{"compound": "C15 ZrCr2", "space_group": "Fd-3m", "method": "PBE", "total magnetic moment [μB per formula unit]": 0.00}
{"compound": "α-PbO2", "space_group": "Pbcn", "method": "HSE06+D3", "magnetic moment per formula unit [μB]": 0.00}
{"compound": "Zn8CuHf3", "space_group": "R3m", "method": "r2SCAN", "magnetic moment [μB/formula unit]": 1.78}
{"compound": "LuMgNi2P2", "space_group": "P63/mmc", "method": "r2SCAN", "net magnetic moment [μB per formula unit]": 0.00}
{"compound": "Ni5Fe3", "space_group": "Cmmm", "method": "PBEsol", "net magnetic moment [μB per formula unit]": 11.04}
{"compound": "GeSiO4", "space_group": "R-3", "method": "r2SCAN", "net magnetic moment [μB per formula unit]": 0.00}
{"compound": "Ti16Lu15PbO56", "space_group": "Cm", "method": "r2SCAN", "net moment per formula unit [μB]": 0.00}
{"compound": "TaRbBr6", "space_group": "R-3", "method": "r²SCAN+rVV10", "total spin moment [μB per formula unit]": 0.00}
{"compound": "CrMnTl2Cl6", "space_group": "I4/mmm", "method": "r²SCAN+rVV10", "magnetic moment [μB per formula unit]": 0.00}
{"compound": "BiSeBr", "space_group": "P3m1", "method": "r²SCAN+rVV10", "net magnetic moment [μB per formula unit]": 0.00}
{"compound": "OsLa2", "space_group": "Pnma", "method": "r2SCAN", "magnetic moment per formula unit [μB]": 0.00}
{"compound": "K4CdMn3F12", "space_group": "Cmmm", "method": "r2SCAN", "remark": "another spin order may be lower", "net magnetic moment [μB/formula unit]": 5.0}
{"compound": "CrNiCo4Al2", "space_group": "R-3m", "method": "AM05", "remark": "another spin order may be lower", "net magnetic moment [μB per formula unit]": 5.30}
{"compound": "LiSnBr3", "space_group": "R3c", "method": "r²SCAN+rVV10", "net moment [μB/formula unit]": 0.00}
{"compound": "CuLu2Si3", "space_group": "Fmmm", "method": "PBE", "net magnetic moment [μB per formula unit]": 0.00}
{"compound": "Pd6MnMg", "space_group": "P4/mmm", "method": "r2SCAN", "net magnetic moment per formula unit [μB]": 0.00}
{"compound": "CuGa5Se8", "space_group": "P-42m", "method": "r2SCAN", "magnetic moment per formula unit [μB]": 0.00}
{"compound": "Pt2CoNiO6", "space_group": "R3", "method": "HSE06", "net magnetic moment [μB/formula unit]": 0.00}
{"compound": "Mn4P3O12", "space_group": "Cc", "method": "r²SCAN+U", "net magnetic moment [μB/formula unit]": 14.00}
{"compound": "SnBaTl2S4", "space_group": "Cc", "method": "r²SCAN+rVV10", "magnetic moment per formula unit [μB]": 0.00}
{"compound": "RbMnSe2", "space_group": "I-4m2", "method": "PBEsol", "net moment per formula unit [μB]": 4.0}
{"compound": "CsRbI2", "space_group": "R-3m", "method": "r²SCAN+rVV10", "net magnetic moment per formula unit [μB]": 0.00}
{"compound": "NbTaN2", "space_group": "P3m1", "method": "r2SCAN", "magnetic moment [μB/formula unit]": 0.00}
{"compound": "Al2Rh3Mn", "space_group": "P4/mmm", "method": "r2SCAN", "net moment per formula unit [μB]": 0.00}